{"compound": "orthorhombic IrIn6Bi2 intermetallic", "space_group": "Amm2, orthorhombic", "method": "r2SCAN+rVV10", "single-crystal elastic constant C11 [GPa]": 95.9, "single-crystal elastic constant C12 [GPa]": 43.7, "single-crystal elastic constant C13 [GPa]": 53.2, "single-crystal elastic constant C22 [GPa]": 90.5, "single-crystal elastic constant C23 [GPa]": 50.8, "single-crystal elastic constant C33 [GPa]": 95.8}
{"compound": "tetragonal ordered Zr0.5Ti0.5O2", "space_group": "I41/a, tetragonal", "system": "p-type conduction", "method": "HSE06 + SOC", "thermopower S with 1e+18 carriers/cm³ at 300 K [μV/K]": 653, "thermopower S with 1e+19 carriers/cm³ at 300 K [μV/K]": 455, "thermopower S with 1e+20 carriers/cm³ at 300 K [μV/K]": 264, "thermopower S with 1e+21 carriers/cm³ at 300 K [μV/K]": 122}
{"compound": "Ca4AuGe3", "space_group": "Pmm2", "method": "DFT-r2SCAN", "calcium 3d density of states at the Fermi energy per eV per calcium atom": 0.42, "gold 5d density of states at the Fermi energy per eV per gold atom": 0.12, "germanium 4s density of states at the Fermi energy per eV per germanium atom": 0.021, "germanium 4p density of states at the Fermi energy per eV per germanium atom": 0.52}
{"compound": "RbKOsF6", "space_group": "P312", "method": "r2SCAN shifted to the HSE06 gap", "calculated optical absorption onset relative to Eg [eV]": 4.46, "energy at which direct absorption first reaches 10 per micrometre [eV]": 7.06, "absorption coefficient at 589 nm from direct transitions [per μm]": 0.00, "ideal solar conversion efficiency of a 0.5 micron thick PV cell without phonon-assisted absorption [%]": 1.1}
{"compound": "orthorhombic CGe4SiSn2", "space_group": "Fmm2, orthorhombic", "method": "DFT-PBEsol", "lowest zone-centre optic mode frequency (negative when imaginary) [cm-1]": 69.24}
{"compound": "kyanite-type Al2GeO5", "space_group": "P-1, triclinic", "system": "H interstitial defect", "method": "r2SCAN with HSE06 band edges", "charge-state transition level (1-/1+) referenced to the VBM [eV]": 4.47, "charge-state transition level (1-/1+) under the CBM [eV]": 1.56}
{"compound": "cubic TiFeCoGa intermetallic", "space_group": "F-43m, cubic", "method": "DFT-r2SCAN", "elastic shear modulus [GPa]": 137, "E-modulus [GPa]": 339, "Poisson ratio (ν)": 0.24, "mass density [g/cm3]": 8.09, "B [GPa]": 214, "Ranganathan–Ostoja-Starzewski anisotropy index": 0.04}
{"compound": "tetragonal lanthanum nickel platinum carbide La2NiPtC", "space_group": "P4/mmm, tetragonal", "method": "DFT-r2SCAN", "modulus of the nickel nuclear quadrupole coupling e²Qq/h [MHz]": 24.5, "highest pure quadrupole resonance frequency of nickel [MHz]": 12.2, "electric field gradient (EFG) Vzz at carbon nuclei [×10²¹ V/m²]": -2.77, "C quadrupolar asymmetry parameter ηQ": 0.00}
{"compound": "monoclinic manganese aluminum silicide Mn3Al4Si2", "space_group": "C2, monoclinic", "method": "DFT-r2SCAN", "net magnetization [μB per atom]": 0.08}
{"compound": "Lu2Cu3Zn8Al6", "space_group": "R-3m", "method": "DFT-r2SCAN", "enthalpy of formation [eV per atom]": -0.29}
{"compound": "CuTa2Se5", "space_group": "Cmcm", "method": "r2SCAN+rVV10", "ε2 at 0.5 eV excluding the intraband (Drude) term": 6.1, "ε2 at 0.75 eV excluding the intraband (Drude) term": 4.6, "ε2 at 1 eV excluding the intraband (Drude) term": 4.3, "ε2 at 1.25 eV excluding the intraband (Drude) term": 5.7, "ε2 at 1.5 eV excluding the intraband (Drude) term": 7.3, "ε2 at 2 eV excluding the intraband (Drude) term": 12}
{"compound": "trigonal PdPt7Cu4 intermetallic", "space_group": "P-3m1, trigonal", "method": "DFT-r2SCAN", "ωp [eV]": 6.89, "vF,rms [×10⁵ m/s]": 5.24, "product of electrical resistivity ρ and carrier mean free path λ [×10⁻¹⁶ Ω m²]": 6.66, "minimum plasma energy ħω_p [eV]": 4.71, "highest plasma frequency ωp in any direction [eV]": 7.75, "electrical resistivity times electron mean free path (ρ·λ) for transport along the best axis [×10⁻¹⁶ Ω m²]": 5.32}
{"compound": "monoclinic hafnium titanium oxide Hf2TiO6", "space_group": "P21/c, monoclinic", "method": "G0W0 with spin-orbit coupling", "calculated band gap [eV]": 5.21}
{"compound": "Na3Pt9B5", "space_group": "Cmcm", "method": "DFT-r2SCAN", "platinum 5d density of states at the Fermi energy per eV per platinum atom": 0.11, "boron 2p density of states at the Fermi energy per eV per boron atom": 0.11}
{"compound": "triclinic barium gold germanide BaAu6Ge4", "space_group": "P1, triclinic", "method": "DFT-r2SCAN", "atomic volume [Å³ per atom]": 21.7}
{"compound": "tetragonal yttrium copper phosphide Y2Cu4P5", "space_group": "I4/mmm, tetragonal", "method": "DFT-r2SCAN", "calculated band gap [eV]": 0.00}
{"compound": "amorphous Sn0.73Hf0.27O2", "method": "r2SCAN+rVV10", "remark": "a learned potential made the glass", "ρ [g/cm3]": 7.346, "E-modulus [GPa]": 137.358, "average coordination number of the cations": 5.995, "mean bond length [angstrom]": 2.080, "energy of formation [eV per atom]": -2.267}
{"compound": "rhombohedral As2Ba2O8Sr", "space_group": "R-3m, rhombohedral", "method": "DFT-r2SCAN", "lowest zone-centre optic mode frequency (negative when imaginary) [cm-1]": -37.72, "ε∞ (isotropic average)": 3.249, "direction-averaged n(0)": 1.802, "birefringence (ne − no)": 0.026}
{"compound": "Na6VF12", "space_group": "P-1", "method": "DFT-r2SCAN", "atomic volume [Å³ per atom]": 13.4}
{"compound": "La0.6Hf0.4O1.46N0.16/4H-SiC interface", "method": "dielectric-dependent PBE0", "remark": "a learned potential made the glass", "calculated forbidden gap width of the dielectric [eV]": 4.579}
{"compound": "monoclinic copper platinum oxide CuPtO4", "space_group": "P21/c, monoclinic", "method": "r2SCAN+U", "saturation magnetization [T]": 0.56, "spin polarization P at the Fermi energy [%]": -54}
{"compound": "orthorhombic cesium protactinium fluoride Cs5PaF9", "space_group": "Cmc21, orthorhombic", "method": "DFT-r2SCAN", "Pa–F nearest-neighbor distance [angstrom]": 2.27, "Cs–F nearest-neighbor distance [angstrom]": 2.90}
{"compound": "amorphous S0.78Sb0.13Ge0.09", "method": "DFT-r2SCAN", "remark": "a learned potential made the glass", "zero-frequency dielectric constant": 8.318}
{"compound": "monoclinic Al3In3Se2Te4", "space_group": "Cm, monoclinic", "system": "-0.5% biaxial strain parallel to (001)", "method": "r2SCAN+D3(BJ)", "atomic volume [Å³ per atom]": 31.8}
{"compound": "ZnBeTe2", "space_group": "I-42d", "method": "DFT-HSE06", "calculated minimum vertical gap between the valence and conduction bands [eV]": 2.83, "calculated electronic band gap Eg with SOC included [eV]": 2.47, "calculated Eg^dir (with SOC) [eV]": 2.52}
{"compound": "Si0.6Zn0.4O1.6/4H-SiC interface", "method": "DFT-r2SCAN", "remark": "a learned potential made the glass", "density of the dielectric [g/cm3]": 3.03, "electronic dielectric constant of the gate insulator": 2.44}
{"compound": "NH4Al(CO3)(OH)2", "space_group": "Pnma", "system": "holes", "method": "r2SCAN + SOC", "remark": "The holes are so heavy that they may hop rather than move in bands, which the calculation assumes", "thermopower S with 1e+18 carriers/cm³ at 300 K [μV/K]": 699, "thermopower S with 1e+19 carriers/cm³ at 300 K [μV/K]": 501, "thermopower S with 1e+20 carriers/cm³ at 300 K [μV/K]": 305, "thermopower S with 1e+21 carriers/cm³ at 300 K [μV/K]": 128}
{"compound": "orthorhombic lithium copper manganese oxide LiCuMnO4", "space_group": "Imma, orthorhombic", "method": "DFT-r2SCAN", "average spin moment ms per Cu site including the moments it induces [μ_B]": 1.9, "average spin moment ms per Mn site including the moments it induces [μ_B]": 2.91}
{"compound": "monoclinic barium molybdenum oxide Ba3MoO6", "space_group": "C2/m, monoclinic", "system": "p-type conduction", "method": "r2SCAN + SOC", "thermopower S with 1e+18 carriers/cm³ at 900 K [μV/K]": 773, "thermopower S with 1e+19 carriers/cm³ at 900 K [μV/K]": 575, "thermopower S with 1e+20 carriers/cm³ at 900 K [μV/K]": 379, "thermopower S with 1e+21 carriers/cm³ at 900 K [μV/K]": 199}
{"compound": "monoclinic copper scandium sulfide CuScS2", "space_group": "C2/m, monoclinic", "method": "DFT-r2SCAN", "elastic shear modulus [GPa]": 41.5, "E-modulus [GPa]": 105, "Poisson ratio (ν)": 0.27, "mass density [g/cm3]": 3.95, "B [GPa]": 75.1, "Ranganathan–Ostoja-Starzewski anisotropy index": 0.46}
{"compound": "tetragonal strontium palladium gallium phosphide SrPd2GaP", "space_group": "I4mm, tetragonal", "method": "DFT-HSE06", "lowest zone-centre optic mode frequency (negative when imaginary) [cm-1]": 62.21}
{"compound": "monoclinic Ga2HgS2Te2", "space_group": "C2, monoclinic", "method": "r2SCAN+rVV10", "electric field gradient (EFG) Vzz at tellurium nuclei [×10²¹ V/m²]": -23.8, "Te quadrupolar asymmetry parameter ηQ": 0.32, "electric field gradient (EFG) Vzz at sulfur nuclei [×10²¹ V/m²]": -9.81, "S quadrupolar asymmetry parameter ηQ": 0.45, "modulus of the sulfur nuclear quadrupole coupling e²Qq/h [MHz]": 16.5, "highest pure quadrupole resonance frequency of sulfur [MHz]": 8.50}